Computed values

| crystal | symmetry | functional | result |
|---|---|---|---|
| stannite Cu2ZnSiS4 | I-42m | HSE06 | volume of the unit cell (Z = 2) 293.0 Å³ |
| CuMnFeS3 | Cm | r²SCAN | volume of the unit cell (Z = 2) 227.9 Å³; volume per atom 18.99 Å³ |